| Formula | Symmetry | Functional | Remark | Result |
|---|---|---|---|---|
| 6H-perovskite Ba3LuRu2O9 | - | r2SCAN and HSE06 | - | electronic permittivity 5.74; ionic permittivity 17.8; refractive index 2.40; birefringence 0.551; reflectance below the gap 0.169; electronic polarisability 31.4 Å³ per formula unit |
| Bi1 C1 Ca1 F1 O4 | Pcca | HSE06 | - | electronic permittivity 3.60; refractive index 1.90; birefringence 0.141; reflectance below the gap 0.096; electronic polarisability 10.8 Å³ per formula unit |
| Co1 Cr3 O12 Y4 | P-1 | HSE06 | - | electronic permittivity 4.82; refractive index 2.20; birefringence 0.036; reflectance below the gap 0.140; electronic polarisability 28.9 Å³ per formula unit |
| Mg3 Mn1 Se4 | Pmn2_1 | HSE06 | - | electronic permittivity 4.49; refractive index 2.12; birefringence 0.028; reflectance below the gap 0.129; electronic polarisability 26.5 Å³ per formula unit |
| tungsten dinitride | Fd-3m | HSE06 | - | electronic permittivity 7.58; refractive index 2.75; birefringence 0.000; reflectance below the gap 0.218; electronic polarisability 12.6 Å³ per formula unit |
| As1 O5 Sc1 Sr1 | C2/c | HSE06 | - | electronic permittivity 3.23; refractive index 1.80; birefringence 0.118; reflectance below the gap 0.081; electronic polarisability 11.2 Å³ per formula unit |
| Bi1 O3 V1 | P2_1/c | HSE06, on the structure from r2SCAN+U | - | electronic permittivity 6.53 |
| F6 Mo1 Na1 | C2/m | r2SCAN+U and HSE06 | has imaginary modes | electronic permittivity 1.95; ionic permittivity 2.26; refractive index 1.40; birefringence 0.007; reflectance below the gap 0.027; electronic polarisability 7.61 Å³ per formula unit |
| O8 Ti1 Zr3 | I-42m | HSE06 | - | electronic permittivity 4.80; refractive index 2.19; birefringence 0.119; reflectance below the gap 0.139; electronic polarisability 17.7 Å³ per formula unit |
| KMnCl3·2H2O | P-1 | r2SCAN+U and HSE06 | - | electronic permittivity 2.53; ionic permittivity 3.72; refractive index 1.59; birefringence 0.081; reflectance below the gap 0.052; electronic polarisability 14.2 Å³ per formula unit |
| Mn1 S4 Sn1 | P2/m | HSE06 | - | electronic permittivity 10.5; refractive index 3.24; birefringence 1.292; reflectance below the gap 0.279; electronic polarisability 22.5 Å³ per formula unit |
| La2ZnZrO6 | R-3 | r2SCAN | has imaginary modes | electronic permittivity 4.69; refractive index 2.17; birefringence 0.117; reflectance below the gap 0.136; electronic polarisability 17.5 Å³ per formula unit; highest polar longitudinal frequency 651 cm-1 |
| Li12 Na3 O16 Rb1 Si4 | I4/m | r2SCAN | - | electronic permittivity 2.55; ionic permittivity 5.36; refractive index 1.60; birefringence 0.008; reflectance below the gap 0.053; electronic polarisability 30.1 Å³ per formula unit |
| Mn5 O12 Ti1 | C2/m | HSE06 | - | electronic permittivity 6.18; refractive index 2.49; birefringence 1.067; reflectance below the gap 0.182; electronic polarisability 28.8 Å³ per formula unit |
| Mo1 O5 Sr2 | C2/m | HSE06 | - | electronic permittivity 3.06; refractive index 1.75; birefringence 0.043; reflectance below the gap 0.074; electronic polarisability 13.4 Å³ per formula unit |
| Li6ZnO4 | P42/nmc | r2SCAN | - | electronic permittivity 2.97; ionic permittivity 5.32; refractive index 1.72; birefringence 0.038; reflectance below the gap 0.071; electronic polarisability 9.21 Å³ per formula unit |
| Cl3 Cs1 Li2 | Pbcn | HSE06 | - | electronic permittivity 2.49; refractive index 1.58; birefringence 0.006; reflectance below the gap 0.050; electronic polarisability 12.0 Å³ per formula unit |
| Ge2 O7 Sn1 Zr1 | C2 | HSE06 | - | electronic permittivity 3.97; refractive index 1.99; birefringence 0.092; reflectance below the gap 0.110; electronic polarisability 17.9 Å³ per formula unit |
| yttrium scandate | P6_3/mmc | r2SCAN | - | electronic permittivity 3.95; ionic permittivity 16.1; refractive index 1.99; birefringence 0.012; reflectance below the gap 0.109; electronic polarisability 7.99 Å³ per formula unit |
| Co1 Ge1 O6 Te1 | P-31c | HSE06 | - | electronic permittivity 3.81; refractive index 1.95; birefringence 0.144; reflectance below the gap 0.104; electronic polarisability 11.2 Å³ per formula unit |
| Bi4 Hf3 Pd4 | I-42m | r2SCAN | - | electronic permittivity 21.6; ionic permittivity 3.27; refractive index 4.65; birefringence 0.114; reflectance below the gap 0.417; electronic polarisability 55.1 Å³ per formula unit |
| P10 Si7 Sr1 | P1 | HSE06 | - | electronic permittivity 9.52; refractive index 3.08; birefringence 0.093; reflectance below the gap 0.260; electronic polarisability 64.7 Å³ per formula unit |
| Cr1 F1 Mo1 O4 | P4/nmm | r2SCAN+U and HSE06 | has imaginary modes | electronic permittivity 3.82; refractive index 1.95; birefringence 0.311; reflectance below the gap 0.104; electronic polarisability 10.6 Å³ per formula unit; highest polar longitudinal frequency 1000 cm-1 |
| Sc2 Se4 Zn1 | Fd-3m | r2SCAN | - | electronic permittivity 8.01; ionic permittivity 8.47; refractive index 2.83; birefringence 0.000; reflectance below the gap 0.228; electronic polarisability 27.8 Å³ per formula unit |